Simulation summary

r2SCAN meta-GGA gives Ba2NiPdIn4 in Amm2, No. 38 a plasma frequency of 3.41 eV, a Fermi velocity vF (rms) of 4.97 ×10⁵ m/s, a ρ0 × λ of 22.2 ×10⁻¹⁶ Ω m², a smallest intraband plasma frequency of 3.24 eV, a maximum plasma energy ħω_p of 3.67 eV and a resistivity scaling figure of merit ρλ for the best axis of 19.7 ×10⁻¹⁶ Ω m².

r2SCAN meta-GGA predicts that TiV6Mo3 in P2_1/m, No. 11 has a plasma frequency of 3.51 eV, a Fermi velocity vF (rms) of 2.57 ×10⁵ m/s, a ρ0 × λ of 11.7 ×10⁻¹⁶ Ω m², a smallest intraband plasma frequency of 3.16 eV, a maximum plasma energy ħω_p of 3.75 eV and a resistivity scaling figure of merit ρλ for the best axis of 10.9 ×10⁻¹⁶ Ω m².

r2SCAN+rVV10 gives ThBi in Pm-3m a plasma frequency of 3.45 eV, a Fermi velocity vF (rms) of 5.03 ×10⁵ m/s, a ρ0 × λ of 22.2 ×10⁻¹⁶ Ω m² and a charge-current spin polarization Pj of 23 %.

r2SCAN meta-GGA predicts that Pt2CuZn4 in P21/c has a plasma frequency of 5.94 eV, a Fermi velocity vF (rms) of 8.85 ×10⁵ m/s, a ρ0 × λ of 13.2 ×10⁻¹⁶ Ω m², a smallest intraband plasma frequency of 4.58 eV, a maximum plasma energy ħω_p of 6.63 eV and a resistivity scaling figure of merit ρλ for the best axis of 10.6 ×10⁻¹⁶ Ω m².